Task: estimate the AM05 result for potarite (PdHg) (P4/mmm).
Answer: cell volume 33.92 Å³ and number of atoms in the cell 2

Q: What does PET-OMAD-S (machine-learned potential) give for BeCd$_3$Te$_4$ (Cm)?
A: The unit cell volume is 492.9 Å³, the number of atoms in the cell is 16 and the volume per atom is 30.80 Å³.

Task: estimate the DFT-HSE06 result for Al$_6$Cu$_2$FeRu$_3$ (I4mm).
Answer: cell volume V 310.6 Å³ and number of formula units Z 2

Q: What does DFT-PBEsol give for MgO$_4$Ti$_2$ (Cmcm)?
A: The unit cell volume is 269.7 Å³, the number of atoms in the cell is 28 and the volume per atom is 9.633 Å³.

Task: estimate the DFT (LDA) result for GaTlF6 (R-3).
Answer: conventional cell volume (hexagonal axes) 297.9 Å³ and number of formula units Z 3

Task: estimate the r²SCAN+D4 result for CaFH$_2$Rb (P4/mmm).
Answer: unit cell volume 89.30 Å³ and number of atoms in the cell 5

Q: What does DFT-r2SCAN give for Mg2PdCu (P4/mmm)?
A: The unit cell volume (4 atoms) is 61.96 Å³ and the volume per atom is 15.49 Å³.

Task: estimate the SevenNet-0 (machine-learned potential) result for BiCuO$_2$ (P2$_1$/m).
Answer: cell volume V (8 atoms) 134.9 Å³

Task: estimate the DFT-PBEsol result for GaLaSi (I4$_1$md).
Answer: unit cell volume 259.7 Å³, number of atoms in the cell 12 and volume per atom 21.64 Å³

Q: What does DFT-PBE give for Au$_2$InNiSn$_2$ (Immm)?
A: The conventional cell volume is 244.1 Å³, the number of formula units Z is 2 and the volume per atom is 20.34 Å³.

Task: estimate the DFT-r2SCAN result for Li$_2$Se$_4$SiZn (I$\bar{4}$).
Answer: unit cell volume 363.7 Å³ and number of atoms in the cell 16

Q: What does Hartree-Fock+SOC give for MgCdZn3O5 (R3m)?
A: The unit cell volume (hexagonal axes) is 387.6 Å³, the number of formula units Z is 3 and the volume per atom is 12.92 Å³.

Q: What does DFT-r2SCAN give for B$_{32}$Co$_3$Mn$_5$ (P2/m)?
A: The cell volume V (40 atoms) is 288.0 Å³ and the volume per atom is 7.200 Å³.

Task: estimate the B3LYP result for Li$_2$MoO$_6$Te (P2$_1$/c).
Answer: unit-cell volume (Z = 4) 510.8 Å³

Q: What does r²SCAN+rVV10 give for CuSnSb (P3m1)?
A: The unit cell volume is 67.80 Å³ and the number of atoms in the cell is 3.

Task: estimate the MS1 result for LaAlTa2O8 (Imm2).
Answer: unit-cell volume (Z = 2) 317.7 Å³

Q: What does rMS-RPBEl give for N$_4$Ti$_3$V (Cmmm)?
A: The volume of the unit cell (Z = 2) is 150.3 Å³.

Task: estimate the PET-OMat-S (machine-learned potential) result for CHfNTi (P3m1).
Answer: volume of the unit cell (4 atoms) 44.37 Å³

Task: estimate the r²SCAN+SOC result for SrZnSn (P63/mmc).
Answer: unit-cell volume (6 atoms) 169.1 Å³

Task: estimate the r²SCAN+rVV10 result for MnNiS$_2$ (R$\bar{3}$m).
Answer: cell volume V (hexagonal axes) 183.5 Å³, number of atoms in the cell 12 and volume per atom 15.29 Å³

Task: estimate the r²SCAN+U result for Ca$_2$Mo$_3$O$_8$ (P$\bar{1}$).
Answer: unit-cell volume 174.6 Å³ and number of atoms in the cell 13

Q: What does DFT-PBEsol give for AgGaO$_2$ (R3m)?
A: The unit-cell volume (hexagonal axes, 12 atoms) is 158.8 Å³.

Q: What does r²SCAN+D3(BJ) give for Ga$_3$SbSe$_2$Te$_4$ (Pm)?
A: The unit cell volume (Z = 1) is 282.2 Å³.

Task: estimate the DFT (LDA) result for α-BeO$_4$S.
Answer: volume of the conventional unit cell (Z = 2) 134.6 Å³